SrPdPt4 (P-6m2)
functional: r2SCAN meta-GGA
energy above the hull (EAH): 0.0 meV per atom
cohesive energy of the solid: 5.36 eV atom⁻¹
total density of states (TDOS) at EF: 0.58 per eV per atom
bare Sommerfeld coefficient: 8.16 mJ/(mol K²)
mass density: 14.51 g/cc
energy of formation including the spin-orbit interaction: -0.569 eV atom⁻¹

Sr2MgAu3In4 (P-4m2)
functional: r2SCAN meta-GGA
energy above the hull (EAH): 64 meV per atom
cohesive energy of the solid: 3.09 eV atom⁻¹
total density of states (TDOS) at EF: 0.48 per eV per atom
bare Sommerfeld coefficient: 11.4 mJ/(mol K²)
mass density: 8.24 g/cc
energy of formation including the spin-orbit interaction: -0.583 eV atom⁻¹

LiAg3Cl6 (Cmmm)
functional: r2SCAN meta-GGA
energy above the hull (EAH): 71 meV per atom
cohesive energy of the solid: 2.61 eV atom⁻¹
total density of states (TDOS) at EF: 0.25 per eV per atom
bare Sommerfeld coefficient: 5.9 mJ/(mol K²)
mass density: 3.75 g/cc

Mg2In5Bi4 (P2/m)
functional: r2SCAN+rVV10
energy above the hull (EAH): 121 meV per atom
cohesive energy of the solid: 2.45 eV atom⁻¹
total density of states (TDOS) at EF: 0.39 per eV per atom
bare Sommerfeld coefficient: 10.1 mJ/(mol K²)
mass density: 7.86 g/cc
energy of formation including the spin-orbit interaction: 0.012 eV atom⁻¹

Ti2PtCu (I4/mmm)
functional: r2SCAN meta-GGA
energy above the hull (EAH): 74 meV per atom
cohesive energy of the solid: 5.27 eV atom⁻¹
total density of states (TDOS) at EF: 0.88 per eV per atom
bare Sommerfeld coefficient: 8.32 mJ/(mol K²)
mass density: 9.94 g/cc
energy of formation including the spin-orbit interaction: -0.538 eV atom⁻¹

BaPd5As3 (Cmcm)
functional: r2SCAN meta-GGA
energy above the hull (EAH): 0.0 meV per atom
cohesive energy of the solid: 4.14 eV atom⁻¹
total density of states (TDOS) at EF: 0.39 per eV per atom
bare Sommerfeld coefficient: 8.19 mJ/(mol K²)
mass density: 8.69 g/cc

strontium zinc oxysulfide (SrZnOS) (P63mc)
functional: r2SCAN meta-GGA
vibrational entropy S_vib at T = 50 K: 11.6 J/(mol K)
vibrational entropy S_vib at T = 100 K: 37.2 J/(mol K)
vibrational entropy S_vib at T = 200 K: 82.4 J/(mol K)
vibrational entropy S_vib at T = 298 K: 116.0 J/(mol K)
vibrational entropy S_vib at T = 600 K: 180.8 J/(mol K)
vibrational entropy S_vib at T = 1000 K: 230.8 J/(mol K)

Gd3Ni6Si2 (Im-3m)
functional: r2SCAN meta-GGA
energy above the hull (EAH): 0.0 meV per atom
cohesive energy of the solid: 5.07 eV atom⁻¹
total density of states (TDOS) at EF: 0.32 per eV per atom
bare Sommerfeld coefficient: 8.4 mJ/(mol K²)
mass density: 8.69 g/cc

Ti6CO2 (P-31m)
functional: r2SCAN meta-GGA
vibrational entropy S_vib at T = 50 K: 5.4 J/(mol K)
vibrational entropy S_vib at T = 100 K: 35.1 J/(mol K)
vibrational entropy S_vib at T = 200 K: 113.4 J/(mol K)
vibrational entropy S_vib at T = 298 K: 179.1 J/(mol K)
vibrational entropy S_vib at T = 600 K: 318.6 J/(mol K)
vibrational entropy S_vib at T = 1000 K: 429.3 J/(mol K)

Ba3In2P4 (C2/c)
functional: r2SCAN+rVV10
molar heat capacity at constant volume at 50 K: 86.4 J/(mol K)
molar heat capacity at constant volume at 100 K: 151.2 J/(mol K)
molar heat capacity at constant volume at 200 K: 198.0 J/(mol K)
molar heat capacity at constant volume at 298 K: 211.5 J/(mol K)
molar heat capacity at constant volume at 600 K: 221.4 J/(mol K)
molar heat capacity at constant volume at 1000 K: 223.2 J/(mol K)

Y2Co5Sb2 (P4/mmm)
functional: PBEsol+DMFT
coefficient of the T-linear term in the electronic heat capacity: 79.713 mJ/(mol K²)

Dy4FeGa12 (Im-3m)
functional: r2SCAN meta-GGA
energy above the hull (EAH): 5 meV per atom
total density of states (TDOS) at EF: 0.25 per eV per atom
bare Sommerfeld coefficient: 10.0 mJ/(mol K²)
mass density: 8.27 g/cc
total magnetic moment μ_tot excluding 4f electrons: 1.89 μB per formula unit

VWMo (Amm2)
functional: r2SCAN meta-GGA
energy above the hull (EAH): 10 meV per atom
cohesive energy of the solid: 6.20 eV atom⁻¹
total density of states (TDOS) at EF: 0.42 per eV per atom
bare Sommerfeld coefficient: 2.94 mJ/(mol K²)
mass density: 12.29 g/cc
energy of formation including the spin-orbit interaction: -0.097 eV atom⁻¹

V2Cr2Al5 (Immm), (001) in-plane biaxial strain of +2%
functional: PBEsol+DMFT
coefficient of the T-linear term in the electronic heat capacity: 54.819 mJ/(mol K²)

SrMg3Al2 (C2/m)
functional: r2SCAN meta-GGA
energy above the hull (EAH): 48 meV per atom
cohesive energy of the solid: 2.46 eV atom⁻¹
total density of states (TDOS) at EF: 0.38 per eV per atom
bare Sommerfeld coefficient: 5.34 mJ/(mol K²)
mass density: 2.32 g/cc

Au6In (R-3)
functional: r2SCAN meta-GGA
energy above the hull (EAH): 66 meV per atom
cohesive energy of the solid: 3.29 eV atom⁻¹
total density of states (TDOS) at EF: 0.31 per eV per atom
bare Sommerfeld coefficient: 5.04 mJ/(mol K²)
mass density: 16.88 g/cc
energy of formation including the spin-orbit interaction: -0.012 eV atom⁻¹